First-principles data

Within LDA, Ga2Al2NSb3 (P3m1) (remark: doubtful: it includes the strain energy of another functional's geometry) is found to have a formation energy per atom of 0.0 eV per atom. Within GGA-PBEsol, Na2PtSe2 (Cmc2_1) is found to have a formation energy per atom of -0.8 eV per atom. ordered In0.2Ga0.8N (Imm2) was studied in LDA (remark: doubtful: it includes the strain energy of another functional's geometry), where its formation energy per atom equals -0.7 eV per atom. Within LDA, Sc8In (I4/mmm) (remark: doubtful: it includes the strain energy of another functional's geometry) is found to have a formation energy per atom of -0.1 eV per atom. Within r²SCAN, Ba2Pd3Sn4Ge (P-4m2) is found to have a formation energy per atom of -0.7 eV per atom. Within r²SCAN, BaPu2F8 (P-1) is found to have a formation energy per atom of -4.2 eV per atom. Hg3ZnTe4 (I-42m) was studied in r2SCAN+rVV10, where its formation energy per atom equals -0.2 eV per atom. Within GGA-PBEsol, Ca2MnSe3 (Cmcm) (spins ferromagnetic) is found to have a formation energy per atom of -1.4 eV per atom. Within r²SCAN, Na4SnGe2S6 (C2) is found to have a formation energy per atom of -0.9 eV per atom. Within MACE-MPA-0 (machine-learned potential), Pb7Se3Te4 (R-3m) (ordered R-3m structure with 43% unlike-atom pairs) is found to have a formation energy per atom of -0.5 eV per atom. Within r²SCAN, La2NiIr3As4 (P-4m2) is found to have a formation energy per atom of -0.9 eV per atom. Within r2SCAN+rVV10, Fr3Pu2Cl8 (P-1) is found to have a formation energy per atom of -2.4 eV per atom. TlCu2SnF8 (P-1) was studied in r2SCAN+U, where its formation energy per atom equals -2.1 eV per atom. TiAgIn2 (P4/mmm) was studied in r²SCAN, where its formation energy per atom equals -0.1 eV per atom. Ta12Os3Ir (I4/mmm) was studied in GGA-PBEsol, where its formation energy per atom equals -0.3 eV per atom. YFePdSi2 (I-4m2) was studied in r²SCAN, where its formation energy per atom equals -0.8 eV per atom. CaCu12 (I4/mmm) was studied in r²SCAN, where its formation energy per atom equals 0.0 eV per atom. eitelite Na2Mg(CO3)2 was studied in LAK, where its formation energy per atom equals -2.1 eV per atom. Within PET-OMAD-S (machine-learned potential), Cd2Pb2SSe3 (P3m1) is found to have a formation energy per atom of -0.4 eV per atom. PbAl12O19 (P63/mmc) was studied in r²SCAN, where its formation energy per atom equals -3.2 eV per atom. Ti3Pd2AuBN2 (P2/m) was studied in r²SCAN, where its formation energy per atom equals -1.1 eV per atom. Within PET-OMat-S (machine-learned potential), InSnCu2 (P-3m1) (ordered P-3m1 structure with 25% unlike-atom pairs) is found to have a formation energy per atom of 0.0 eV per atom. Within r2SCANh, Ca7AgZn8O16 (Pmn2_1) is found to have a formation energy per atom of -2.2 eV per atom. CaLa2PdO6 (P2_1/c) was studied in r²SCAN, where its formation energy per atom equals -2.7 eV per atom. ordered GaP0.4As0.6 (I-4m2) was studied in vdW-DF2, where its formation energy per atom equals -0.4 eV per atom. Within r²SCAN, CaPt2 (P6_3/mmc) is found to have a formation energy per atom of -1.0 eV per atom. CaLaMg (I4mm) was studied in r²SCAN, where its formation energy per atom equals 0.0 eV per atom. Within GGA-PBEsol, Pt4Cu3Al (I4/mmm) is found to have a formation energy per atom of -0.4 eV per atom. Within SevenNet-0 (machine-learned potential), La2Y4Sn3N2 (I-4m2) is found to have a formation energy per atom of -1.1 eV per atom. CaHfPb2O6 (F-43m) was studied in SCAN, where its formation energy per atom equals -2.3 eV per atom. Within r2SCAN+U, TlUWO6 (Imma) is found to have a formation energy per atom of -2.5 eV per atom. Yb2Ga (Pnma) was studied in r²SCAN, where its formation energy per atom equals -0.5 eV per atom.